{"compound": "CCl2F2", "space_group": "Fdd2", "method": "r2SCAN+D3(BJ)", "longest distance from F to its first shell of neighbours [Å]": 1.335}